{"compound": "CeVO4", "space_group": "I41/amd", "method": "BEEF-vdW", "remark": "in its own antiferromagnetic order", "magnetic moment [μB/formula unit]": 0.00}
{"compound": "Ti2V2Ru", "space_group": "I4/mmm", "method": "DFT (r2SCAN)", "magnetic moment [μB/formula unit]": 0.00}
{"compound": "CuNbO3F", "space_group": "P-1", "method": "r2SCAN+U", "magnetic moment [μB/formula unit]": 0.00}
{"compound": "Ca2AlCoO5", "space_group": "P1", "method": "HSEsol", "remark": "not the ground state", "magnetic moment [μB/formula unit]": 3.00}
{"compound": "YBiO4", "space_group": "I4_1/amd", "method": "r2SCAN+rVV10", "magnetic moment [μB/formula unit]": 0.00}
{"compound": "HfWTi2O8", "space_group": "Cmm2", "method": "DFT (PBEsol)", "remark": "another spin order may be lower", "magnetic moment [μB/formula unit]": 1.62}
{"compound": "Sc14HfZr", "space_group": "Amm2", "method": "DFT (r2SCAN)", "magnetic moment [μB/formula unit]": 7.87}
{"compound": "MoFe2Pt3", "space_group": "P4/mmm", "method": "DFT (r2SCAN)", "magnetic moment [μB/formula unit]": 0.00}
{"compound": "Rb2CuTaS4", "space_group": "Fddd", "method": "DFT (PBE)", "magnetic moment [μB/formula unit]": 0.00}
{"compound": "MgCdSi", "space_group": "P6/mmm", "method": "DFT (r2SCAN)", "magnetic moment [μB/formula unit]": 0.00}
{"compound": "Tb2CdGe2", "space_group": "P4/mbm", "method": "DFT (r2SCAN)", "remark": "4f moments left out", "magnetic moment [μB/formula unit]": 0.00}
{"compound": "Ta6SiC3", "space_group": "P2_1/m", "method": "DFT (r2SCAN)", "magnetic moment [μB/formula unit]": 0.00}
{"compound": "Sr2CaN6", "space_group": "C2/m", "method": "DFT (PBE)", "magnetic moment [μB/formula unit]": 0.00}
{"compound": "SrLa2CuO5", "space_group": "Pnma", "method": "DFT (r2SCAN)", "magnetic moment [μB/formula unit]": 0.00}
{"compound": "GdPdBi", "space_group": "F-43m", "method": "AM05", "remark": "in its own antiferromagnetic order", "magnetic moment [μB/formula unit]": 0.00}
{"compound": "Ta3Co3Cu4", "space_group": "P3m1", "method": "DFT (r2SCAN)", "remark": "another spin order may be lower", "magnetic moment [μB/formula unit]": 5.19}
{"compound": "DyIrSi3", "space_group": "I4mm", "method": "DFT (r2SCAN)", "remark": "other calculations of this phase find no net moment", "magnetic moment [μB/formula unit]": 4.67}
{"compound": "EuRhF6", "space_group": "Fm-3m", "method": "DFT (r2SCAN)", "magnetic moment [μB/formula unit]": 6.0}
{"compound": "CoVNb2O8", "space_group": "Cmm2", "method": "PBE+U", "magnetic moment [μB/formula unit]": 0.00}
{"compound": "Zn3TeSe2", "space_group": "Cc", "method": "HSEsol", "magnetic moment [μB/formula unit]": 0.00}
{"compound": "BeMnCl4", "space_group": "Cmcm", "method": "r2SCAN+U+rVV10", "magnetic moment [μB/formula unit]": 0.00}
{"compound": "Ba4ZrSn2RuO12", "space_group": "R-3m", "method": "DFT (PBEsol)", "remark": "another spin order may be lower", "magnetic moment [μB/formula unit]": 2.0}
{"compound": "Sr3MnBi2O9", "space_group": "P-3m1", "method": "HLE17", "remark": "another spin order may be lower", "magnetic moment [μB/formula unit]": 3.29}
{"compound": "NaFeCrO5", "space_group": "C2/c", "method": "r2SCAN+U", "magnetic moment [μB/formula unit]": 0.00}